formula, symmetry, system, method, remark, net magnetization [μB per atom]
La2Rh2Zn15, R-3m, -, r²SCAN, -, 0.00
monoclinic InAl₃N₄, Cm, -, r2SCANh, -, 0.00
triclinic CuSn(BO₃)₂, P-1, -, r²SCAN, -, 0.00
tetragonal K₂NaNiF₆, I4/mmm, -, r2SCAN+U, -, 0.10
hexagonal Mn₃Pb, P6₃/mmc, under an applied pressure of 2 GPa, HSE, -, 3.20
orthorhombic ZnMn₂SiS₅, C222₁, -, r2SCAN+rVV10, -, 0.00
rhombohedral Gd₃Lu₅O₁₂, R-3, -, r²SCAN, the magnetic order is undecided, 0.00
tetragonal BeAl₂C₂, P-4m2, -, r²SCAN, -, 0.00
rhombohedral Nb₃Fe₃Si₂, R-3m, -, r²SCAN, -, 0.83
tetragonal IrNiCu₂(1 1 0) slab, P4mm, 3.7 Å slab, r2SCAN+rVV10, -, 0.49
tetragonal BaVSi₂O₆, I4/m, -, r2SCAN+U, the magnetic order is undecided, 0.00
tetragonal Cs₂KNiF₆, I4/mmm, -, r2SCAN+U, the magnetic order is undecided, 0.10
orthorhombic Sr₂HfS₄, Pbam, -, HSE, -, 0.00
Ba3ScInN4, P21/c, -, r²SCAN, -, 0.00
Ti2Cu3Al, Cmmm, -, PBEsol+SOC, -, 0.21
monoclinic Ba₂IrO₄, P2/m, -, r²SCAN, -, 0.14
rhombohedral FrOsF₆, R-3m, -2% equibiaxial strain in (10-10), r2SCANh, -, 0.38
CsLiZnTe2, I-4m2, -, r2SCAN+rVV10, -, 0.00
tetragonal SrMnPdAs₂, I-4m2, -, r²SCAN, -, 0.00
tetragonal ScMnFe₂C, P4/mmm, -, r²SCAN, -, 1.46
tetragonal BaSr₂CrO₅, I4/mcm, -, r2SCAN+U, -, 0.00
monoclinic YBi₁₄MoAs₈S₁₂, Cm, -, r2SCAN+rVV10, the magnetic order is undecided, 0.08
β-silicon triboride, -, -, r2SCAN+rVV10, -, 0.00
cubic Mn₂FeGe, F-43m, -, r²SCAN, -, 0.00
orthorhombic ThRh₂In₂, Cmc2₁, -, r²SCAN, -, 0.00
NbW2C3, P-6m2, -, GGA-PBEsol, -, 0.00
pyrochlore Y2Ge2O7, Fd-3m, -, r²SCAN, -, 0.00
tetragonal SrCa₂Co₃N₃, P4₂/mmc, -, r²SCAN, -, 0.00
monoclinic NbV₅Ga₆, P2/m, -, r²SCAN, -, 0.00
hexagonal FeAu₅, P-62m, -, r²SCAN, -, 0.56
monoclinic K₃Bi₂PuSe₆, C2/m, -, r2SCAN+rVV10, -, 0.42
trigonal Ca₃RuFe₂O₉, P-3m1, -, OFR2, -, 0.66